First-principles data

According to PET-OMat-S (machine-learned potential), Sr2PtPd3Al4 (space group P-4m2) has a volume of the unit cell of 204.1 Å³ and a number of formula units Z of 1.

At the PBE+D3 level, InBiBa₂S₅ (space group Cmc2₁) shows a conventional cell volume (36 atoms) of 965.5 Å³.

According to GGA-PBEsol, Co₄IrAl (space group F-43m) has a conventional cell volume of 279.7 Å³ and a number of formula units Z of 4.

At the r²SCAN level, Ta₃Ca₂Na₂O₁₀ (space group I4/mmm) shows a volume of the unit cell (Z = 2) of 443.4 Å³.

At the r²SCAN level, RuSi₂ (space group P4/mmm) shows a cell volume V (3 atoms) of 42.84 Å³.

According to GGA-PBE, GeSi2N4 (space group P21/m) has a volume of the unit cell (Z = 2) of 159.6 Å³.

According to r²SCAN, AuSi₂₉N₄₀ (space group Pm) has a unit cell volume of 740.6 Å³ and a number of atoms in the cell of 70.

At the PET-OMat-S (machine-learned potential) level, CoWHfSi₂ (space group I-4m2) shows a unit-cell volume (Z = 2) of 151.1 Å³.

At the r²SCAN level, SnCoFe₄ (space group P4/mmm) shows a conventional cell volume (Z = 1) of 79.11 Å³ and a volume per atom of 13.18 Å³.

At the r²SCAN level, ordered Mg₀.₅Hg₀.₂₅Cd₀.₂₅Se (space group P3m1) shows a cell volume V of 221.8 Å³ and a number of atoms in the cell of 8.

According to BEEF-vdW, SnPd₃ (space group Pm-3m) has a unit-cell volume of 67.56 Å³ and a number of atoms in the cell of 4.

According to GGA-PBEsol, AlGa₂As₃ (space group F222) has a volume of the unit cell (Z = 4) of 437.7 Å³.